F-43m GaN(110) on Cmcm Sr2Ta2O7(010)
functional: r2SCAN+rVV10
work per unit area to separate the interface into two free surfaces: 0.812 J/m2
smallest cross-interface atomic separation: 2.00 Å
interface dipole Δ: 0.631 eV